Computed values

We ran r2SCAN on CuSr2F6 (Cmce) (at a temperature of 300 K) and found that its cubic-to-harmonic force ratio in percent at classical thermal displacements is 22, its percentage of the inverse lifetime of heat-carrying phonons due to four-phonon collisions is 20 and its percentage contribution of tunneling to thermal conductivity is 17.
When AgNaF4 (I4/mcm) (at a temperature of 300 K) is calculated with r2SCAN, the cubic-to-harmonic force ratio in percent at classical thermal displacements is 20, the percentage of the inverse lifetime of heat-carrying phonons due to four-phonon collisions is 17 and the percentage contribution of tunneling to thermal conductivity is 17.
We ran r2SCAN on MoZnCa2O6 (P21/c) (at a temperature of 600 K) and found that its cubic-to-harmonic force ratio in percent at classical thermal displacements is 22, its percentage of the inverse lifetime of heat-carrying phonons due to four-phonon collisions is 16 and its percentage contribution of tunneling to thermal conductivity is 42.
We ran r2SCAN on SrPtWO6 (P312) (at 600 K) and found that its cubic-to-harmonic force ratio in percent at classical thermal displacements is 22, its percentage of the inverse lifetime of heat-carrying phonons due to four-phonon collisions is 10 and its percentage contribution of tunneling to thermal conductivity is 13.
When IrSnSrO6 (P-31c) (at a temperature of 300 K) is calculated with r2SCAN, the cubic-to-harmonic force ratio in percent at classical thermal displacements is 15, the percentage of the inverse lifetime of heat-carrying phonons due to four-phonon collisions is 6 and the percentage contribution of tunneling to thermal conductivity is 3.
When KLi3B4O8 (R-3) (at 300 K) is calculated with r2SCAN, the cubic-to-harmonic force ratio in percent at classical thermal displacements is 13, the percentage of the inverse lifetime of heat-carrying phonons due to four-phonon collisions is 14 and the percentage contribution of tunneling to thermal conductivity is 22.
We ran r2SCAN on Ru3Ta (P-6m2) (at a temperature of 600 K) and found that its cubic-to-harmonic force ratio in percent at classical thermal displacements is 21, its percentage of the inverse lifetime of heat-carrying phonons due to four-phonon collisions is 13 and its percentage contribution of tunneling to thermal conductivity is 2.
We ran r2SCAN on Zn2BaSi2O7 (Cmcm) (at a temperature of 300 K) and found that its cubic-to-harmonic force ratio in percent at classical thermal displacements is 15, its percentage of the inverse lifetime of heat-carrying phonons due to four-phonon collisions is 11 and its percentage contribution of tunneling to thermal conductivity is 12.
We ran r2SCAN on beta-FeB (Pnma) (at a temperature of 600 K) and found that its cubic-to-harmonic force ratio in percent at classical thermal displacements is 21, its percentage of the inverse lifetime of heat-carrying phonons due to four-phonon collisions is 13 and its percentage contribution of tunneling to thermal conductivity is 1.
We ran r2SCAN on Gd2S3-type Y2O3 (Pnma) (at 300 K) and found that its cubic-to-harmonic force ratio in percent at classical thermal displacements is 12, its percentage of the inverse lifetime of heat-carrying phonons due to four-phonon collisions is 20 and its percentage contribution of tunneling to thermal conductivity is 16.
We ran r2SCAN+U on MnBaP2O7 (P21/c) (at a temperature of 600 K) and found that its cubic-to-harmonic force ratio in percent at classical thermal displacements is 19, its percentage of the inverse lifetime of heat-carrying phonons due to four-phonon collisions is 30 and its percentage contribution of tunneling to thermal conductivity is 55.
We ran r2SCAN on ZrMg6O8 (Fm-3m) (at a temperature of 300 K) and found that its cubic-to-harmonic force ratio in percent at classical thermal displacements is 14, its percentage of the inverse lifetime of heat-carrying phonons due to four-phonon collisions is 6 and its percentage contribution of tunneling to thermal conductivity is 8.
When WAg2S4 (P-42m) (at a temperature of 300 K) is calculated with r2SCAN+rVV10, the cubic-to-harmonic force ratio in percent at classical thermal displacements is 18, the percentage of the inverse lifetime of heat-carrying phonons due to four-phonon collisions is 25 and the percentage contribution of tunneling to thermal conductivity is 5.
We ran r2SCAN+U on Sr2Mn3O8 (C2/m) (at 600 K) and found that its cubic-to-harmonic force ratio in percent at classical thermal displacements is 20, its percentage of the inverse lifetime of heat-carrying phonons due to four-phonon collisions is 5 and its percentage contribution of tunneling to thermal conductivity is 8.
We ran r2SCAN+rVV10 on Bi4Te3Se3 (Cm) (at a temperature of 300 K) and found that its cubic-to-harmonic force ratio in percent at classical thermal displacements is 20, its percentage of the inverse lifetime of heat-carrying phonons due to four-phonon collisions is 6 and its percentage contribution of tunneling to thermal conductivity is 10.
When ScSrSi4N7 (P63mc) (at a temperature of 600 K) is calculated with r2SCAN, the cubic-to-harmonic force ratio in percent at classical thermal displacements is 17, the percentage of the inverse lifetime of heat-carrying phonons due to four-phonon collisions is 13 and the percentage contribution of tunneling to thermal conductivity is 11.
We ran r2SCAN on Ba2Si3O8 (P21) (at a temperature of 300 K) and found that its cubic-to-harmonic force ratio in percent at classical thermal displacements is 14, its percentage of the inverse lifetime of heat-carrying phonons due to four-phonon collisions is 14 and its percentage contribution of tunneling to thermal conductivity is 28.
We ran r2SCAN on AgCaAsO4 (Cmcm) (at a temperature of 300 K) and found that its cubic-to-harmonic force ratio in percent at classical thermal displacements is 18, its percentage of the inverse lifetime of heat-carrying phonons due to four-phonon collisions is 17 and its percentage contribution of tunneling to thermal conductivity is 15.
When Sn2MnO6 (P42/mnm) (at a temperature of 600 K) is calculated with r2SCAN+U, the cubic-to-harmonic force ratio in percent at classical thermal displacements is 19, the percentage of the inverse lifetime of heat-carrying phonons due to four-phonon collisions is 7 and the percentage contribution of tunneling to thermal conductivity is 4.
We ran r2SCAN on CuYO3 (Pnma) (at a temperature of 300 K) and found that its cubic-to-harmonic force ratio in percent at classical thermal displacements is 16, its percentage of the inverse lifetime of heat-carrying phonons due to four-phonon collisions is 4 and its percentage contribution of tunneling to thermal conductivity is 4.
When BaSb2B2O7 (R32) (at a temperature of 300 K) is calculated with r2SCAN, the cubic-to-harmonic force ratio in percent at classical thermal displacements is 14.
When ReLi5O6 (C2/m) (at a temperature of 300 K) is calculated with r2SCAN, the cubic-to-harmonic force ratio in percent at classical thermal displacements is 20, the percentage of the inverse lifetime of heat-carrying phonons due to four-phonon collisions is 12 and the percentage contribution of tunneling to thermal conductivity is 16.